DFT results

With DFT-r2SCAN, we obtain for Ga2P4Sr3 (C2/c) a cell volume of 898.6 Å³ and a number of atoms in the cell of 36.
With r2SCAN+rVV10, we obtain for Ge2Si3Se5 (C222) a cell volume (160 atoms) of 4162 Å³.
With revPBE+D3, we obtain for cubic perovskite rubidium manganese fluoride a cell volume (5 atoms) of 80.40 Å³.
Calculations on scandium chloride (R-3) with DFT-r2SCAN yield a cell volume (hexagonal axes) of 661.9 Å³ and a number of atoms in the cell of 24.
With PW91, we obtain for zinc blende gallium phosphide a cell volume (Z = 4) of 169.9 Å³.
Calculations on GePtRh (F-43m) with DFT-r2SCAN yield a cell volume of 190.4 Å³, a number of atoms in the cell of 12 and a volume per atom of 15.86 Å³.
Calculations on rutile hafnia with MACE-MPA-0 (machine-learned potential) yield a cell volume of 76.42 Å³ and a number of atoms in the cell of 6.
Calculations on CeCl4S4 (P-1) with r2SCAN+rVV10 yield a cell volume of 242.7 Å³ and a number of formula units Z of 1.